DFT results

cubic NbC / PBE / conventional cell volume (8 atoms) 90.10 Å³
orthorhombic Zr<sub>6</sub>Co<sub>6</sub>LiNi<sub>2</sub> intermetallic in Immm, orthorhombic / r²SCAN / conventional cell volume 453.3 Å³ / number of formula units Z 2 / volume per atom 15.11 Å³
monoclinic Fe<sub>3</sub>Ni<sub>7</sub>Pd<sub>2</sub> intermetallic in C2/m, monoclinic / r²SCAN / unit cell volume (24 atoms) 281.5 Å³
trigonal cadmium zinc selenide (CdZnSe<sub>2</sub>) in P3m1, trigonal / PBE / volume of the unit cell 106.6 Å³ / number of formula units Z 1